First-principles data

## Cs3Ta2AsS11 in P21/c
r2SCAN+rVV10 results
formation energy: -1.03 eV/atom

## rhombohedral BaBiO3, C_{O}, at the chemical potential limit most favorable to the defect
r2SCAN with HSE06 band edges results
remark: further charges may be stable
formation energy with Fermi level at valence band top (charge 0): 8.23 eV
formation energy with Fermi level at valence band top (charge -2): 9.95 eV

## Ho5Bi3 in Pnma
r2SCAN+rVV10 results
states at the Fermi level per eV per atom of its element (Ho 5d): 0.90
states at the Fermi level per eV per atom of its element (Bi 6s): 0.007
states at the Fermi level per eV per atom of its element (Bi 6p): 0.095

## Mg3PdGa3 in C2/m
r2SCAN meta-GGA results
elastic constant (C44): 35.3 GPa
elastic constant (C55): 55.0 GPa
elastic constant (C66): 30.7 GPa
elastic constant (C15): -0.5 GPa
elastic constant (C25): -4.4 GPa
elastic constant (C35): 6.4 GPa

## ordered Hf0.5Ti1.5Ru in P4/mmm
r2SCAN meta-GGA results
permittivity at 633 nm (ε1): 2.8
permittivity at 633 nm (ε2): 29

## Nb5Ga3 in I4/mcm
r2SCAN meta-GGA results
plasma frequency: 2.71 eV
rms Fermi velocity: 3.04 ×10⁵ m/s
resistivity times mean free path: 22.7 ×10⁻¹⁶ Ω m²
lowest plasma frequency: 2.00 eV
highest plasma frequency: 3.75 eV
resistivity times mean free path along best axis: 13.8 ×10⁻¹⁶ Ω m²

## Cr2TaMoC4 in Pmm2, +0.75% axial strain in the [010] direction
DFT-LDA results
density of states within about 0.2 eV of the Fermi level: 0.483 states/eV per atom

## TlMn3S6 in P-3m1
r2SCAN+rVV10 results
formation energy: -0.75 eV/atom

## antiperovskite Y3AlC, holes
HSE06 + spin-orbit coupling results
highest power factor over relaxation time (300 K): 4.8 ×10¹⁰ W/(m K² s)
highest power factor over relaxation time (600 K): 18 ×10¹⁰ W/(m K² s)
highest power factor over relaxation time (900 K): 28 ×10¹⁰ W/(m K² s)

## PbZrO4 in I41md
r2SCAN meta-GGA results
electron Frohlich coupling: 1.17
electron polaron binding: 79 meV
electron polaron mass: 0.37 m_e
hole Frohlich coupling: 2.95
hole polaron binding: 206 meV
hole polaron mass: 3.6 m_e

## K3UNb2O9 in P-3m1
r2SCAN+U results
mean Bader basin volume (K): 16.5 Å³
mean Bader basin volume (U): 15.0 Å³
mean Bader basin volume (Nb): 9.0 Å³
mean Bader basin volume (O): 13.8 Å³

## La3Pd4Se in P4/mmm
r2SCAN meta-GGA results
shear modulus: 35 GPa
Young's modulus: 92 GPa

## LiMnVF6 in P321, at 300 kelvin
r2SCAN+U results
lattice thermal conductivity within one 100 nm grain (a): 2.5 W/(m K)
lattice thermal conductivity within one 100 nm grain (b): 2.5 W/(m K)
lattice thermal conductivity within one 100 nm grain (c): 3.1 W/(m K)

## Rb2VCl5 in Fmm2
r2SCAN+U+rVV10 results
Neel temperature: 3.5 K
mean field temperature: 4.6 K
Curie Weiss temperature: -2.8 K
magnon bandwidth: 1.4 meV
fastest magnon speed: 0.74 km/s
slowest magnon speed: 0.50 km/s

## Gd3MoO7 in Pnma
r2SCAN+U results
bulk over shear modulus: 1.99
longitudinal sound speed: 5.52 km/s
transverse sound speed: 3.03 km/s
mean sound speed: 3.38 km/s
Debye temperature: 422 K
minimum lattice thermal conductivity: 1.1 W/(m K)

## K2BaTa2O7 in I4/mmm
r2SCAN meta-GGA results
elastic constant (C11): 297 GPa
elastic constant (C12): 59.8 GPa
elastic constant (C13): 49.5 GPa
elastic constant (C33): 141 GPa
elastic constant (C44): 31.9 GPa
elastic constant (C66): 86.4 GPa

## MgCdTe2 in P3m1
r2SCAN meta-GGA results
remark: signs depend on the cell's orientation
second-harmonic coefficient (d33): -27.0 pm/V
second-harmonic coefficient (d22): -14.8 pm/V
second-harmonic coefficient (d31): 12.2 pm/V

## LaBiO2Se in P21/m, [001] axis strained by +3%, remaining dimensions unchanged
r2SCAN meta-GGA results
remark: without LO-TO splitting
highest zone-center phonon: 412 cm-1

## BaPdCu5P2 in P4/mmm
r2SCAN meta-GGA results
bulk modulus: 80 GPa

## cubic cesium lead bromide (100) with a LaZn5(10-10) overlayer
r2SCAN+rVV10 results
shortest distance across: 2.70 Å
interface dipole: -1.05 eV

## Sn2ZrS4Se2 in P3m1
HSE12 results
calculated smallest direct gap: 2.295 eV

## Y2Cr2Co15 in R-3m
r2SCAN meta-GGA results
field gradient Vzz (Y): 6.25 ×10²¹ V/m²
field gradient's asymmetry (Y): 0.00
field gradient Vzz (Cr): 5.55 ×10²¹ V/m²
field gradient's asymmetry (Cr): 0.00
quadrupole coupling size (Cr): 20.1 MHz
highest NQR line (Cr): 10.1 MHz

## Ag3Zn2Ga4 in P3m1
r2SCAN meta-GGA results
interband ε2 (0.5 eV): 145
interband ε2 (0.75 eV): 93
interband ε2 (1 eV): 65
interband ε2 (1.25 eV): 52
interband ε2 (1.5 eV): 39
interband ε2 (2 eV): 26

## Ba2IrPd3Sn4 in P-4m2
r2SCAN meta-GGA results
elastic constant (C11): 121 GPa
elastic constant (C12): 46.0 GPa
elastic constant (C13): 67.4 GPa
elastic constant (C33): 99.1 GPa
elastic constant (C66): 10.8 GPa

## La2Ni3P4 in P-4m2
r2SCAN meta-GGA results
states at the Fermi level: 0.39 per eV per atom

## purple plague (AuAl2) in Fm-3m, (311) surface, 5.4 Å film
DFT (PBEsol) results
surface energy: 1.56 J/m2

## 4H-SiC in P63mc, Be_{Si}–B_{C}
HSE06 hybrid DFT results
remark: B_C–Be_Si(+2) can rearrange into a lower defect; B_C–Be_Si(+2) has rearranged away from the named sites; B_C–Be_Si can rearrange into a lower defect
binding energy (positive if they attract) (B_C(+1) + Be_Si(0) + h⁺ → B_C–Be_Si(+2)): 3.08 eV

## LaRh2SnGe in P4/nmm
r2SCAN meta-GGA results
remark: metallic, and in good metals electrons carry most of the heat
bulk over shear modulus: 2.93
longitudinal sound speed: 4.64 km/s
transverse sound speed: 2.25 km/s
mean sound speed: 2.52 km/s
Debye temperature: 277 K
minimum lattice thermal conductivity: 0.69 W/(m K)

## Hg2NpO4 in C2/c
r2SCAN+rVV10 results
formation energy: -1.76 eV/atom

## Li5TaO5 in C2/m, Ta on Li's site, site 4i at 0.29 0 0.15
r2SCAN with HSE06 band edges results
remark: further charges may be stable
transition level above valence band (0/-1): 4.75 eV
transition level below conduction band (0/-1): 0.62 eV

## Amm2 BaTiO3(100) on Fd-3m Si(110), fit 4
r2SCAN+rVV10 results
work of separation: 1.58 J/m²
shortest distance across: 1.71 Å
interface dipole: -0.543 eV

## olivine Co2SiO4
B3LYP results
formation energy: -2.15 eV/atom
expt.: formation enthalpy -353 kcal/mol (single crystal, 298 K)